First-principles data

Compound & Symmetry & System & Theory & Electronic heat capacity coefficient γ [mJ/(mol K²)] \\
\hline
rhombohedral Mn2Ni3 & R-3m, no. 166 & -1.2% (10-10) biaxial strain & PBEsol+DMFT & 38.730 \\
RhNi2Te6 & P-31m & - & PBEsol+DMFT & 10.161 \\
TiGa7 & Fm-3m & -1% biaxial strain in the (001) plane & PBEsol+DMFT & 10.312 \\
tetragonal Nb5Fe & P4/mmm, no. 123 & - & PBEsol+DMFT & 20.310 \\